At the PET-OMat, harmonic, on a structure that the potential relaxed and DFT didn't level, NiPtGeO5 (space group P-1, triclinic) shows a MLIP-predicted lowest ω_opt(Γ) (< 0 if imaginary) of 123 cm⁻¹, a highest Γ-point phonon frequency without LO-TO splitting (machine-learning potential) of 742 cm⁻¹, a MLIP-predicted frequency of the softest cell-doubling mode (negative for an unstable mode) of 54 cm⁻¹, a frequency of the most unstable phonon mode with a machine-learned interatomic potential (negative, or 0 if all modes are stable) of 0 cm⁻¹, a highest phonon wavenumber calculated with a machine-learning force field of 758 cm⁻¹ and a mean phonon frequency ⟨ω⟩ (MLIP) of 381 cm⁻¹.